Computed values

r2SCAN meta-GGA predicts that Cu3MgZn2 (space group P4/mmm, no. 123) has a volumetric mass density of 7.17 g/cc, a cohesive energy E_c of 2.82 eV per atom and a DOS(E_F) of 0.265 per eV per atom.

GGA-PBEsol predicts that OTa6 (space group C2/m, no. 12) (+2.4% biaxial strain in the (001) plane) has a softest optical mode frequency at q = 0 (negative if unstable) of 99.92 cm-1.

vdW-DF3-opt2 predicts that ordered In0.25Ga0.75P0.5Sb0.5 (space group Pm, no. 6) has a theoretical band gap E_g of 0.00 eV.

r2SCAN meta-GGA predicts that CuMgPdZn (space group F-43m, no. 216) has a real part of the dielectric function at 633 nm of -13 and an imaginary part of the dielectric function at 633 nm of 1.7.

r2SCAN meta-GGA predicts that AlAuGaSc (space group Pmmm, no. 47) has a real part of the dielectric function at 633 nm of -4.5 and an imaginary part of the dielectric function at 633 nm of 20.

HSEsol gives Cd11InNTe15Zn4 (space group Cm, no. 8) (no spin) a cell volume per atom of 30.8 Å³ per atom.

r2SCAN meta-GGA predicts that GeMn3Rh4 (space group I4/mmm, no. 139) has an electronic DOS at the Fermi energy of 0.52 per eV per atom.

GGA-PBEsol predicts that ScTiW4 (space group F-43m, no. 216) (on the lattice of ScTiFe4) (remark: without LO-TO splitting) has a highest-frequency Γ mode without LO–TO splitting of 472 cm-1.

r2SCAN meta-GGA predicts that Ca2Cl3Cs2FH2 (space group Fmmm, no. 69) (remark: doubtful: the cell and its end members may not have kept one structure) has a ΔH_mix relative to CsCaHF2 (P4/mmm) and CsCaHCl2 (P4/mmm) of 28.81 meV/atom.

r2SCAN meta-GGA predicts that the 193Ir Mössbauer spectrum of Ba4Ir2O10Ti (space group Cmc21, no. 36) has a ⟨δ⟩ relative to Ir metal of -0.79 mm/s.

r2SCAN + spin-orbit coupling predicts that holes in BaMgS2 (space group Pmmn, no. 59) has a Seebeck coefficient (1e+18 cm⁻³ doping, 600 K) of 691 uV/K, a Seebeck coefficient (1e+19 cm⁻³ doping, 600 K) of 494 uV/K, a Seebeck coefficient (1e+20 cm⁻³ doping, 600 K) of 313 uV/K and a Seebeck coefficient (1e+21 cm⁻³ doping, 600 K) of 174 uV/K.

r2SCAN meta-GGA gives GaIrRhV (space group I-4m2, no. 119) an electronic DOS at the Fermi energy of 0.54 per eV per atom.

r2SCAN and HSE06 gives O4RuSr (space group I41/amd, no. 141) a band center of the strongest IR absorption of 775 cm-1, an intensity of the strongest IR band of 1477 km/mol, a total infrared absorption intensity of 3186 km/mol and a highest longitudinal-optic (LO) polar mode frequency of 874 cm-1.

r2SCAN meta-GGA gives AlC2N4Na (space group Pbcn, no. 60) an energy offset between the first and second valence bands of 0.00 eV.

r2SCAN meta-GGA predicts that Na5H7S4O18 (space group P-1) has a formation energy of -1.59 eV per atom.

r2SCAN meta-GGA gives Ni9Ta2Zn (space group P4/mmm, no. 123) an average Bader charge of Ta of 1.36 e, an average Bader charge of Ni of -0.34 e and an average Bader charge of Zn of 0.31 e.

r2SCAN+U predicts that MnSO4 (space group Pmn21) (at 600 K) has a phonon frequency at which cumulative κ_lat reaches 50% of the total of 65 cm-1 and a phonon frequency at which cumulative κ_lat reaches 90% of the total of 197 cm-1.

r2SCAN meta-GGA gives Ag2LaPd4 (space group I4/mmm, no. 139) a C11 of 154 GPa, a C12 of 123 GPa, a C13 of 92.8 GPa, a C33 of 175 GPa, a C44 of 30.7 GPa and a C66 of 46.7 GPa.

HSE06+D3 predicts that Bi15Cl15O16Po2 (space group Cm, no. 8) has a cell volume per atom of 18.5 Å³ per atom.

r2SCAN meta-GGA gives Au5Pt (space group Cmmm, no. 65) an average imaginary part of the interband relative permittivity (800–2500 nm) of 12.

r2SCAN meta-GGA gives Ru3V2Zn (space group P4/mmm, no. 123) (-1.6% uniaxial strain along [001]) (remark: without LO-TO splitting) a highest-frequency Γ mode without LO–TO splitting of 327 cm-1.

r2SCAN meta-GGA gives AgLa8Mg2 (space group C2/m, no. 12) a plasma frequency ω_p of 2.43 eV, a Fermi-surface rms average of v_F of 2.60 ×10⁵ m/s, a product of resistivity and mean free path of 23.3 ×10⁻¹⁶ Ω m², a lowest plasma frequency ω_p of 2.21 eV, a highest plasma frequency ω_p in any direction of 2.65 eV and a ρ × λ (best axis) of 19.3 ×10⁻¹⁶ Ω m².

r2SCAN+rVV10 predicts that a MoSeTe/WTe2 van der Waals heterostructure has an E_bind of 17.26 meV Å⁻², an interfacial distance of 3.922 Å and an interfacial dipole of -0.016 eV.

r2SCAN meta-GGA gives SbSnTi4 (space group I4mm, no. 107) a max. atomic moment of 0.68 μB, a saturation magnetization of 0.00 T, a magnitude of the spin polarisation P at the Fermi energy of 0.00 % and a magnetic energy difference ΔE = E_other − E_FM (lowest-energy other order) of -5 meV per magnetic atom.